Simulation summary

Task: estimate the r2SCAN meta-GGA result for Bi2IO4Sc [P4/mmm].
Answer: unit cell volume 140.2 Å³ and number of formula units Z 1

Q: What does r2SCAN meta-GGA give for Ba4Nb2O9 [P6_3/m]?
A: The cell volume is 531.4 Å³, the number of atoms in the cell is 30 and the volume per atom is 17.71 Å³.

Q: What does DFT (PBEsol) give for In2NP [R3m]?
A: The cell volume (hexagonal axes) is 242.1 Å³ and the number of atoms in the cell is 12.

Q: What does r2SCAN meta-GGA give for BRu2W [C2/m]?
A: The unit-cell volume is 193.9 Å³ and the number of formula units Z is 4.

Task: estimate the r2SCAN meta-GGA result for BiO5PPb [P-1].
Answer: volume of the unit cell (16 atoms) 244.3 Å³

Q: What does r2SCAN meta-GGA give for NaCo2Se2 [I4/mmm]?
A: The conventional cell volume is 190.5 Å³, the number of atoms in the cell is 10 and the volume per atom is 19.05 Å³.

Q: What does DFT (PBEsol) give for Cr2RhPt [Cmmm] (remark: not the ground state; doubtful)?
A: The conventional cell volume (8 atoms) is 102.5 Å³.

Task: estimate the r2SCAN meta-GGA result for Al2Ga6Y [P6/mmm].
Answer: volume of the conventional unit cell 163.9 Å³ and number of atoms in the cell 9